Calculated properties

DFT-r2SCAN predicts that Pb3Sn2S2Se3 (R3m) (remark: doubtful) has a lowest optical phonon at the zone centre (negative if imaginary) of -35.82 cm⁻¹.
PET-OMat-S (machine-learned potential) predicts that Ga7N3Sb4 (R3) has a lowest optical phonon at the zone centre (negative if imaginary) of 62.70 cm⁻¹.
DFT-PBEsol gives ZrRuNiAl intermetallic (F-43m) a lowest optical phonon at the zone centre (negative if imaginary) of 171.0 cm⁻¹.
PBEsol+D4 predicts that RbMgH2F (P4/mmm) has a lowest optical phonon at the zone centre (negative if imaginary) of 160.4 cm⁻¹, a mean electronic relative permittivity of 3.150, a long-wavelength refractive index (mean over directions) of 1.775 and a birefringence (extraordinary less ordinary index) of -0.098.
DFT-HSE06 gives CaAl2SiSn (P3m1) a lowest optical phonon at the zone centre (negative if imaginary) of 76.36 cm⁻¹.
PET-OMat-S (machine-learned potential) predicts that GaAl6Sb7 (I-4m2) has a lowest optical phonon at the zone centre (negative if imaginary) of 38.82 cm⁻¹, a mean lattice thermal conductivity at 300 K of 25.35 W/(m K), a lattice thermal conductivity across the c axis at 300 K of 28.73 W/(m K) and a mean lattice thermal conductivity at 300 K with a single isotope of each element of 25.74 W/(m K).
DFT-r2SCAN gives HgAl2O4 (P-42m) a lowest optical phonon at the zone centre (negative if imaginary) of 51.55 cm⁻¹.
PET-OMAD-S (machine-learned potential) gives MgPb3Sn2S6 (magnesium lead tin sulfide) (P3m1) a lowest optical phonon at the zone centre (negative if imaginary) of 30.46 cm⁻¹.
DFT-PBEsol gives NbTaCr intermetallic (Imma) a lowest optical phonon at the zone centre (negative if imaginary) of 95.34 cm⁻¹.
DFT-r2SCAN gives WC-type ZrTe (+1.5% strain along the [11-20] axis, no transverse cell relaxation) a lowest optical phonon at the zone centre (negative if imaginary) of 191.9 cm⁻¹.
PET-MAD-S 1.6 (machine-learned potential) predicts that GaAl3As2Sb2 (P3m1) has a lowest optical phonon at the zone centre (negative if imaginary) of 45.89 cm⁻¹.
DFT-r2SCAN gives KTiO3 (C2/m) (on the lattice of KHfO3) a lowest optical phonon at the zone centre (negative if imaginary) of -128.3 cm⁻¹.